Q: What does MACE-MPA-0 (machine-learned potential) give for TaNbW₂ (P2/m, #10)?
A: The conventional cell volume is 68.00 Å³ and the number of formula units Z is 1.

Q: What does r²SCAN+U give for CaCoAs₂O₇ (P2₁/c, #14)?
A: The unit-cell volume (Z = 4) is 576.4 Å³.

Q: What does HSE give for YbPt₃ (Pm-3m, #221)?
A: The unit cell volume is 67.97 Å³ and the number of formula units Z is 1.

Q: What does r²SCAN give for Ba₃Ru₂P₄ (P4₁2₁2, #92)?
A: The cell volume (36 atoms) is 971.6 Å³.

Q: What does SG4 give for WN (Pnma)?
A: The unit cell volume (Z = 4) is 79.75 Å³ and the volume per atom is 9.969 Å³.

Q: What does r²SCAN give for CdHgS₂ (P-4m2, #115)?
A: The unit cell volume is 103.3 Å³ and the number of formula units Z is 1.

Task: estimate the r²SCAN result for CaLa₃Cu₄ (P4/mmm, #123).
Answer: unit cell volume 189.8 Å³, number of formula units Z 1 and volume per atom 23.72 Å³

Q: What does GGA-PBEsol give for MoPdNi₂Ge₂ (P4mm, #99)?
A: The unit cell volume is 80.31 Å³ and the number of formula units Z is 1.

Q: What does SevenNet-l3i5 (machine-learned potential) give for ScRuFe₂O₆ (R3, #146)?
A: The unit-cell volume (hexagonal axes) is 339.2 Å³, the number of atoms in the cell is 30 and the volume per atom is 11.31 Å³.

Q: What does rVV10 give for B2 RhGa?
A: The cell volume is 28.70 Å³ and the number of formula units Z is 1.

Task: estimate the r²SCAN+rVV10 result for La3FeGe (P4mm).
Answer: volume of the unit cell 134.4 Å³ and number of formula units Z 1

Task: estimate the r²SCAN result for Mg3MnRh4 (Im-3m).
Answer: unit cell volume 230.2 Å³ and number of atoms in the cell 16